Computed values

Q: What does PET-OMat-S (machine-learned potential) give for FeGe$_3$Ir$_4$ (#123)?
A: The unit cell volume is 116.3 Å³ and the number of formula units Z is 1.